DFT results

Compound  Symmetry  Case  Method  Remark  Surface energy per unit area [J/m^2]
TlScSe₂(0001) slab  R3̄m, no. 166  -  r²SCAN  may be polar  0.69
Sc₂Al₃Ge₂(100) slab  C2/m, no. 12  14.4 Å slab  PBEsol  -  1.32
BiAlIrO₆(101̄0) slab  P3̄1c, no. 163  a half-occupied layer of Bi₂O₄ termination above AlIr  r²SCAN  -  0.96
Ta5Rh4Pt  P4/mmm  (110) surface, 8.0 Å film  vdW-DF3-opt1  doubtful: it includes the strain energy of another functional's geometry  2.97
K₂TiS₃(201) slab  Cmcm, no. 63  -  r2SCAN+rVV10  -  0.34
Lu₂WO₆(120) slab  P2₁2₁2₁, no. 19  -  r²SCAN  -  1.12
In₄PAsSb₂(112̄0) slab  P3m1, no. 156  8.8 Å slab  HISS+SOC  doubtful: it includes the strain energy of another functional's geometry  0.42
BeCdGe₂Sb₄(110) slab  I4̄, no. 82  -  r²SCAN  perhaps lowered by a distortion  0.60